Calculations on CoTeO2F2 in No. 109 with r²SCAN yield a largest atomic moment of 2.58 μB, a magnetisation of 0.00 T and a lead of parallel spins over the best other order of -21 meV per magnetic atom. Calculations on ScMnH4 in P4/mmm with r²SCAN yield a largest atomic moment of 3.44 μB, a magnetisation of 0.00 T, a size of the spin polarisation at Fermi level of 0.0 % and a lead of parallel spins over the best other order of -132 meV per magnetic atom. With GGA-PBE, we obtain for KPd3O6 in No. 20 a largest atomic moment of 0.39 μB, a magnetisation of 0.01 T, a size of the spin polarisation at Fermi level of 5 % and a lead of parallel spins over the best other order of 155 meV per magnetic atom. With r²SCAN, we obtain for Na2Fe3O6 in No. 12 a largest atomic moment of 3.82 μB and a magnetisation of 0.00 T.